DFT results

Cs2CeFe2O6 (R-3m) by r2SCAN+U => electron effective mass in the ab plane 31 m_0, electron effective mass along [001] 20 m_0
orthorhombic Sr$_3$Mg$_4$Ga$_4$ intermetallic (#71) by r2SCAN meta-GGA => mean Bader effective charge Q$_B$ of Sr 1.32 e, mean Bader effective charge Q$_B$ of Mg 1.19 e, mean Bader effective charge Q$_B$ of Ga -2.18 e